{"compound": "body-centered cubic strontium(1 1 1) slab", "system": "film 13.5 angstroms in thickness", "method": "WC", "density of states within about 0.2 eV of the Fermi energy [states/eV per atom]": 0.847}
{"compound": "VNbWRu3", "space_group": "#99", "system": "(001) in-plane biaxial strain of -1.6%", "method": "r2SCAN", "density of states within about 0.2 eV of the Fermi energy [states/eV per atom]": 0.882, "strain-induced change in total energy [meV/atom]": 7.686, "half-trace of the in-plane stress tensor (compression negative) [GPa]": -4.810}
{"compound": "Hf2TiTe6", "space_group": "P-3m1", "system": "+2% biaxial strain in the (0001) plane", "method": "r2SCAN+D3(BJ)", "density of states within about 0.2 eV of the Fermi energy [states/eV per atom]": 0.275, "strain-induced change in total energy [meV/atom]": 6.731, "half-trace of the in-plane stress tensor (compression negative) [GPa]": 1.703}
{"compound": "V5Pt", "space_group": "C2/m", "method": "OFR2", "density of states within about 0.2 eV of the Fermi energy [states/eV per atom]": 0.741}